DFT results

r²SCAN and HSE06 run on Sr5O(AsO4)3 (space group P63/m) finished: electronic part of the relative permittivity (ε_el) = 2.80, ionic part of the relative permittivity = 6.59, optical refractive index = 1.67, birefringence δ = 0.016, below-bandgap Fresnel reflectance = 0.063, electronic contribution to the polarizability = 29.1 Å³ per formula unit
r²SCAN + SOC run on Zn2MnO3 (space group Cc) finished: MAE/V = 0.090 MJ/m³, MCA energy = 0.041 meV per magnetic atom